Calculations on La3NiBSe7 [P63] with r²SCAN yield a density ρ of 5.92 g cm⁻³, a signed distance to the hull of all other phases (positive above) of 29 meV/atom and an energy of cohesion of 4.92 eV per atom.
Calculations on Ca3LaMnBi5 [P4mm] with r²SCAN yield a ΔHf of -0.66 eV per atom.
With r2SCAN with hybrid band edges, we obtain for GaN with an a-Al0.5La0.5O1.29N0.14 overlayer (remark: a learned potential made the glass) a valence-edge offset (barrier for holes) of -0.148 eV.
Calculations on a (101)-oriented Ni2Pd7Sb surface [P4/nmm] with r²SCAN yield an electron work function of 4.72 eV.
Calculations on CsPbF3 (100) (Pm-3m) covered by HfO2 (001) (P42/nmc) with r2SCAN+rVV10 yield a separation work of 0.97 J m-2, a shortest distance across the interface of 2.15 angstrom and an interface dipole (ID) of 4.08 eV.
With the study of a defect (r2SCAN, against HSE06's band edges), we obtain for Cd replacing Ag in AgHF2 (silver bifluoride) [P4/mbm] an E_form (mid-gap Fermi level, growth conditions favoring the defect) of 0.49 eV.
Calculations on BaMg2Ga3 [Cmcm] with r²SCAN yield a Fermi-level DOS projected onto Ba 5d orbitals (per eV per Ba atom) of 0.45, a Fermi-level DOS projected onto Ga 4s orbitals (per eV per Ga atom) of 0.040 and a Fermi-level DOS projected onto Ga 4p orbitals (per eV per Ga atom) of 0.49.
Calculations on Pb(NH3)2F2 [C2/m] with r2SCAN+rVV10 yield an energy above the convex hull of 32 meV/atom, an energy of cohesion of 3.53 eV per atom, a density ρ of 3.88 g cm⁻³ and an energy of formation including the spin-orbit interaction of -0.908 eV per atom.